Simulation summary

crystal	symmetry	case	observed	functional	remark	result
Br$_7$Ca$_2$Cl	P1, No. 1	-	-	r2SCAN+D4	doubtful	electron effective mass m* 0.96 m0
PRhSc	P2$_1$/m, No. 11	-	-	DFT (r2SCAN)	-	heat of formation -1.39 eV per atom
C$_{12}$H$_{20}$N$_4$O$_2$	P-1, No. 2	-	-	r2SCAN+rVV10	-	energy above the ground-state hull 146 meV/atom; cohesive energy (E$_{coh}$) 4.53 eV per atom; density 1.38 g cm⁻³
B$_4$FeMg	Pbam, No. 55	-	-	DFT (r2SCAN)	-	maximum integrated spin magnetization within an atomic sphere 1.07 μB; stabilization energy of the best altermagnetic state over the best competing magnetic state -25 meV per magnetic atom
forsterite (Mg2SiO4)	Pnma	-	optical gap = 7.5 eV (forsterite, single crystal, onset of absorption, possibly excitonic, band gap may be higher, optical transmission)	DD-r2SCANH	-	calculated band gap 8.98 eV
Cr$_2$Ga$_2$S$_5$Se	Cm, No. 8	non-spin-polarized	-	HSEsol	doubtful: it includes the strain energy of another functional's geometry	total energy with respect to the ferromagnetically initialized calculation 2803 meV per Cr atom
Fe$_3$Sb	Fm-3m, No. 225	-	-	DFT (r2SCAN)	-	N(E$_F$) with SOC 0.70 per eV per atom
Ba$_2$Sn	Pnma, No. 62	-	-	DFT (r2SCAN)	-	Ba RMS displacement per axis at 298 K 0.150 angstrom; Sn RMS displacement per axis at 298 K 0.140 angstrom
ScHgCsF6	P312, #149	-	-	PET-MAD-S 1.6 (machine-learned potential)	-	volume 21.0 Å3/atom
GaLaPt$_2$Ti	I-4m2, No. 119	-	-	hybrid DFT (HSE06)	-	bulk elastic modulus 130 GPa
B$_2$CrO$_6$Zn	R-3, No. 148	-	-	r2SCAN+U	-	average spin moment per Cr atom including induced moments 2 μB
Pd$_9$TeY$_2$	P4/mmm, No. 123	-	-	DFT (r2SCAN)	-	bulk elastic modulus 140 GPa
Ag$_4$CaMgZn$_2$	R-3m, No. 166	-	-	DFT (r2SCAN)	-	EFG V$_{zz}$ (Ca) -0.90 ×10²¹ V/m²; Ca quadrupolar asymmetry parameter η$_Q$ 0.00; absolute value of eQV_zz/h at the calcium nucleus 0.891 MHz; position of the highest-frequency peak in the calcium NQR spectrum 0.191 MHz; EFG V$_{zz}$ (Mg) -0.10 ×10²¹ V/m²; Mg quadrupolar asymmetry parameter η$_Q$ 0.00
wurtzite indium phosphide	-	In-site Zr (ZrIn)	-	r2SCAN+rVV10 with HSE06 band edges	further charges may be stable	number of unpaired electrons (q = +1) 0.00; number of unpaired electrons (q = 0) 1
F$_8$Na$_3$Pu$_2$	Cmmm, No. 65	-	-	r2SCAN+U	-	magnetic moment 0.85 Bohr magnetons per atom
TiW$_7$(100) surface	Im-3m, No. 229	outermost layer a half layer of W, subsurface TiW$_3$	-	DFT (r2SCAN)	-	work function 3.75 eV
Al$_2$H$_3$N$_3$	Cmc2$_1$, No. 36	-	-	DFT (r2SCAN)	without LO-TO splitting	highest Γ-point phonon frequency 3396 cm⁻¹
CdNi$_4$Sc	F-43m, No. 216	-	-	DFT (r2SCAN)	-	PDOS(E$_F$) of scandium 3d orbitals per eV per atom of Sc 0.22; PDOS(E$_F$) of nickel 3d orbitals per eV per atom of Ni 0.76; PDOS(E$_F$) of cadmium 4d orbitals per eV per atom of Cd 0.006
CaPdTe	P6$_3$/mmc, No. 194	300 K	-	DFT (r2SCAN)	-	κ$_{ph}$ ∥ a 1.4 W/m·K; b-direction phonon thermal conductivity k$_{ph}$ 1.4 W/m·K; κ$_{ph}$ ∥ c 0.74 W/m·K
MgO$_2$V	R-3m, No. 166	-	-	PBEsol+U	-	electronic part of the relative permittivity (ε$_{el}$) 4.67; ε$_{ionic}$ 5.32; index of refraction 2.16; Δn 0.183; R (below E$_g$) 0.135; α$_e$ 5.05 Å³ per formula unit
Ag$_2$GeS$_4$Sr	I222, No. 23	holes	-	r2SCAN + SOC	The undoped crystal's own electrons and holes change the coefficient by 10 μV/K or more up to 10¹⁸ per cm³ at 900 K, and the second set's often at heavier doping and lower temperature too. Those values hang on the gap, and on giving electrons and holes the same relaxation time. r2SCAN usually makes a gap too narrow. HSE06 gives these bands a gap of 1.41 eV	peak τ-scaled power factor σS²/τ at 300 K 3.0 ×10¹⁰ W/(m K² s); peak τ-scaled power factor σS²/τ at 600 K 8.3 ×10¹⁰ W/(m K² s); peak τ-scaled power factor σS²/τ at 900 K 15 ×10¹⁰ W/(m K² s)
Au$_4$IrZn$_5$	P4/mmm, No. 123	-	-	DFT (r2SCAN)	-	mean Bader basin volume V$_{Bader}$ of Ir 18.4 Å3; mean Bader basin volume V$_{Bader}$ of Au 19.7 Å3; mean Bader basin volume V$_{Bader}$ of Zn 10.9 Å3
Ag$_2$O$_3$Sr	Pmmn, No. 59	-	-	DFT (r2SCAN)	-	bulk elastic modulus 57 GPa
CaCo$_3$Si$_2$	P6/mmm, No. 191	-	-	DFT (r2SCAN)	-	plasma frequency 4.01 eV; √⟨v_F²⟩ 4.34 ×10⁵ m/s; bulk resistivity × electron mean free path 14.4 ×10⁻¹⁶ Ω m²; minimum plasma energy ħω_p 2.52 eV; maximum plasma frequency 5.96 eV; resistivity × MFP along the best axis 7.35 ×10⁻¹⁶ Ω m²